DFT results

According to r²SCAN+rVV10, ordered In0.5Al0.5Bi in No. 122 has an energy of the α-NaFeO2-type polymorph relative to this structure of 110 meV atom⁻¹.